First-principles data

According to r²SCAN, Cs2CeTe3O12 in R-3m has a hole effective mass in the ab plane of 3.8 m₀ and a hole effective mass along c of 1.3 m₀.
According to r2SCAN+rVV10, YBr4 in C2/m has an effective hole mass mh parallel to [10−1] of 7.5 m₀, an effective mass of holes in a direction inclined at 13° to [101] of 21 m₀ and an effective mass of holes in the b direction of 43 m₀.
At the r2SCAN+rVV10 level, LuTiO3I in C2/m shows an effective mass of holes in the b direction of 0.28 m₀, a mh* (3° from a) of 12 m₀ and an effective mass of holes at 3° to the ab-plane normal of 40 m₀.
At the r²SCAN level, calcium carbonate in P-1 shows an effective mass of holes at 37° to the ab-plane normal of 2.4 m₀, a hole effective mass at 18° from the b axis of 4.2 m₀ and a mh* (33° from a) of 11 m₀.